Simulation summary

UPS (space group P4/nmm)
functional: WC
net moment per formula unit: 1.96 μB

NiRuF6 (space group P312)
functional: LDA+U
remark: another spin order may be lower
net moment: 4.0 μB per formula unit

Li4Fe3MoO8 (space group No. 160)
functional: HSE06
net moment: 12.0 μB/formula unit

CsAu3SnSi2Te6 (space group No. 143)
functional: r2SCAN+rVV10
net magnetic moment: 0.00 μB per formula unit

tetragonal dimanganese boride
functional: BEEF-vdW
remark: in its own antiferromagnetic order
net magnetic moment per formula unit: 0.00 μB

Ge2AsS2 (space group No. 12)
functional: r2SCAN+D4
magnetic moment: 0.00 μB/formula unit

CeLi2In (space group No. 225)
functional: AM05
remark: another spin order may be lower
total spin moment: 0.9 μB per formula unit

L12 PuAl3
functional: r²SCAN
total magnetic moment per formula unit: 0.00 μB

fully lithiated graphite (LiC6)
functional: r²SCAN
total spin moment per formula unit: 0.00 μB

Sc4Sb3Se (space group Cmmm)
functional: GGA-PBEsol
magnetic moment: 0.00 μB/formula unit

Fe9NiPtPd (space group Pm)
functional: MS2
remark: another spin order may be lower
net moment: 26.63 μB per formula unit

Th2ZnGa3 (space group Fmmm)
functional: r2SCAN+rVV10
magnetic moment per formula unit: 0.00 μB